Pd₃TiO₅ (P2/m, No. 10) | HSE06 | net magnetic moment per formula unit 0.00 μB
Na₂Ga₃N₃ (P3m1, No. 156) | r²SCAN | net magnetic moment per formula unit 0.31 μB